Computed values

Within PET-MAD, harmonic, on a structure that the potential relaxed and DFT didn't, LuNbO3 [Pbcm] is found to have a lowest Γ-point optical phonon frequency from a machine-learned potential (negative if imaginary) of 19 cm⁻¹, a maximum phonon frequency at Γ from a machine-learned interatomic potential (no NAC) of 680 cm⁻¹, a MLIP-predicted frequency of the softest cell-doubling mode (negative for an unstable mode) of 11 cm⁻¹, a largest imaginary phonon frequency from a machine-learning potential (given as negative, 0 if none) of 0 cm⁻¹, a phonon ω_max (MLIP) of 680 cm⁻¹ and an average phonon frequency from a machine-learning interatomic potential of 345 cm⁻¹.
AuTaWTe5 [P2/m, no. 10] was studied in PET-MAD, harmonic, on a structure that the potential relaxed and DFT didn't, where its lowest Γ-point optical phonon frequency from a machine-learned potential (negative if imaginary) equals 7 cm⁻¹, its maximum phonon frequency at Γ from a machine-learned interatomic potential (no NAC) equals 216 cm⁻¹, its MLIP-predicted frequency of the softest cell-doubling mode (negative for an unstable mode) equals -84 cm⁻¹, its largest imaginary phonon frequency from a machine-learning potential (given as negative, 0 if none) equals -84 cm⁻¹ and its phonon ω_max (MLIP) equals 216 cm⁻¹.
Within a learned potential, harmonic, on a structure that the potential relaxed and DFT didn't, PbReO3F3 [R3, no. 146] is found to have a lowest Γ-point optical phonon frequency from a machine-learned potential (negative if imaginary) of 40 cm⁻¹, a maximum phonon frequency at Γ from a machine-learned interatomic potential (no NAC) of 990 cm⁻¹, a MLIP-predicted frequency of the softest cell-doubling mode (negative for an unstable mode) of 13 cm⁻¹, a largest imaginary phonon frequency from a machine-learning potential (given as negative, 0 if none) of 0 cm⁻¹, a phonon ω_max (MLIP) of 1002 cm⁻¹ and an average phonon frequency from a machine-learning interatomic potential of 328 cm⁻¹.